Q: What does r²SCAN give for tetragonal Rh4Zn3Ge (space group I4/mmm)?
A: The absorption cross section per particle volume (C_abs/V) for a small sphere immersed in water, 400 to 700 nm is 16 μm²/μm³ and the absorption cross section per particle volume (C_abs/V) for a small sphere immersed in water, 700 to 1350 nm is 7.6 μm²/μm³.

Task: estimate the r2SCAN+rVV10 result for monoclinic Mg2HgSe3 (space group Cc) (temperature: 300 K).
Answer: phonon frequency below which 50% of the heat is carried 23 cm^-1 and phonon frequency below which 90% of the heat is carried 99 cm^-1

Q: What does r2SCAN+rVV10 give for tetragonal K4Re2OCl10 (space group I4/mmm)?
A: The 1D u_rms(K) at 298 K is 0.181 Å, the 1D u_rms(Re) at 298 K is 0.111 Å, the 1D u_rms(O) at 298 K is 0.122 Å and the 1D u_rms(Cl) at 298 K is 0.152 Å.

Task: estimate the r2SCAN+U+rVV10 result for monoclinic RbWBr6 (space group C2/c).
Answer: unsigned on-site spin magnetic moment (W, w/ SOC) 0.75 Bohr magnetons and net spin moment with SOC 0.97 μB per formula unit

Q: What does r²SCAN give for orthorhombic Fe3Co3Ge2 (space group Pmmm)?
A: The imaginary part of the interband dielectric function at 0.5 eV is 52, the imaginary part of the interband dielectric function at 0.75 eV is 47, the imaginary part of the interband dielectric function at 1 eV is 33, the imaginary part of the interband dielectric function at 1.25 eV is 25, the imaginary part of the interband dielectric function at 1.5 eV is 27 and the imaginary part of the interband dielectric function at 2 eV is 24.

Q: What does HSE06 give for orthorhombic La2Al2GeS8 (space group Cmc2_1)?
A: The electronic dielectric constant is 5.66, the refractive index is 2.38, the Δn is 0.064, the sub-gap reflectivity R is 0.166 and the electronic polarizability is 43.1 Å³ per formula unit.

Q: What does r2SCAN+rVV10 with HSE06 band edges give for In on Bi's site in Ba2BiInS5 (space group Cmc21) (in the growth that favours it most) (remark: further charges may be stable)?
A: The formation energy with the Fermi level at midgap is 0.22 eV.

Q: What does r2SCAN with HSE06 band edges give for a missing Al atom in monoclinic Sr6Sc2Al4O15 (space group C2) (4c site (0.19, 0.04, 0.76)) (remark: further charges may be stable)?
A: The number of unpaired electrons (q = +3) is 0.00, the number of unpaired electrons (q = +2) is 1, the number of unpaired electrons (q = +1) is 0.00, the number of unpaired electrons (q = 0) is 1, the number of unpaired electrons (q = -2) is 1 and the number of unpaired electrons (q = -3) is 0.00.

Task: estimate the r2SCAN+U result for tetragonal BaLaTi2O6 (space group P4/mmm).
Answer: normalized volume derivative of the magnetic moment, (V/M)(dM/dV) 0.47 and K 185 GPa

Q: What does r2SCAN + SOC give for orthorhombic Y2Co2In (space group Immm)?
A: The local orbital moment on Co for spin quantisation along the c axis is 0.080 Bohr magnetons, the local orbital moment on In for spin quantisation along the c axis is 0.001 Bohr magnetons, the m_orb(Co) for M ∥ a is 0.067 Bohr magnetons and the m_orb(In) for M ∥ a is -0.003 Bohr magnetons.

Q: What does r2SCAN+rVV10 give for C12H17N3O2S (space group Pc)?
A: The hole effective mass mh* at 19° to the [10−1] axis is 5.5 m_0 and the hole effective mass mh* at 10° to the [101] axis is 12 m_0.

Q: What does r²SCAN give for cubic Pt6CuSn (space group Fm-3m)?
A: The ħω_p (intraband, unscreened) is 4.29 eV, the plasmonic quality factor −ε1/ε2 at 633 nm is 0.17, the fraction of incident sunlight absorbed by an opaque specimen is 35 %, the visible light transmittance of a 10 nm film is 15 % and the average imaginary part of the interband relative permittivity (800–2500 nm) is 55.